Calculated properties

Crystal & Symmetry & Method & Remark & Result \\
\hline
Ga$_2$Al$_4$O$_8$(O$_2$) & #58 & r²SCAN & - & unit cell volume (32 atoms) 384.3 Å³ \\
Ti3Cu2 & I4/mmm & r²SCAN & - & volume of the unit cell 148.8 Å³; number of formula units Z 2 \\
zirconium silicate & #166 & r²SCAN & - & unit-cell volume (hexagonal axes, Z = 3) 169.6 Å³ \\
TaNbN$_2$ & #59 & GGA-PBE & - & unit cell volume 86.43 Å³; number of formula units Z 2; volume per atom 10.80 Å³ \\
CsRbSnF$_6$ & #149 & PBEsol+D3(BJ) & doubtful: it relaxed to a cell whose proportions differ from the given one's by over 8% & conventional cell volume 182.1 Å³; number of formula units Z 1; volume per atom 20.23 Å³ \\
SrAg2Si2 & I4/mmm & PET-OMat-S (machine-learned potential) & - & unit-cell volume 205.0 Å³; number of formula units Z 2 \\
strontium hydride chloride & #129 & LDA & - & volume of the conventional unit cell 107.7 Å³; number of formula units Z 2 \\
CoNi$_5$Si$_6$ & #25 & LDA & - & volume of the conventional unit cell (12 atoms) 132.4 Å³; volume per atom 11.04 Å³ \\
BiSbTe$_2$O$_7$ & #5 & GGA-PBEsol & - & cell volume 347.9 Å³; number of formula units Z 2 \\
CuAgSnS$_2$Se & #4 & GGA-PBEsol & - & cell volume V 270.0 Å³; number of atoms in the cell 12 \\
silver tetrafluoroborate & #63 & GGA-PBEsol & - & cell volume V (24 atoms) 324.0 Å³ \\
Y$_2$Ga$_2$AlN$_5$ & #166 & MACE-MPA-0+D3(BJ) (machine-learned potential) & - & volume of the unit cell (hexagonal axes) 332.5 Å³; number of atoms in the cell 30 \\
zirconium titanate & #26 & LDA & - & unit cell volume (12 atoms) 149.1 Å³ \\
calcium ferrite & #141 & GGA-PBE & - & cell volume V 344.7 Å³; number of formula units Z 4 \\
rocksalt vanadium nitride & - & TPSS & - & unit cell volume 69.49 Å³; number of atoms in the cell 8 \\
alpha-quartz silica & #152 & GGA-PBEsol & - & volume of the unit cell (Z = 3) 115.5 Å³ \\
WMo$_2$Si$_6$ & #21 & TPSS & - & unit cell volume (Z = 2) 239.5 Å³ \\
lead bismuth oxyiodide & #63 & r2SCAN+rVV10 & - & unit cell volume 444.8 Å³; number of atoms in the cell 20 \\
Ca2SF2 & P-3m1 & r²SCAN & - & volume of the conventional unit cell (5 atoms) 86.30 Å³; volume per atom 17.26 Å³ \\
In$_3$AlSb$_2$As$_2$ & #5 & r²SCAN & - & unit-cell volume 481.6 Å³; number of formula units Z 2 \\
Co$_2$GeSi & #11 & GGA-PBE & - & conventional cell volume 100.0 Å³; number of atoms in the cell 8 \\
niobium tetrafluoride & #139 & r2SCAN+rVV10 & - & volume of the conventional unit cell 129.0 Å³; number of atoms in the cell 10 \\
HfPtSSe$_3$ & #156 & r2SCAN+D3(BJ) & - & volume of the conventional unit cell (6 atoms) 137.3 Å³ \\
MgZnO$_2$ & #156 & rigid-ion Morse (force field) & - & volume of the conventional unit cell 47.37 Å³; number of formula units Z 1 \\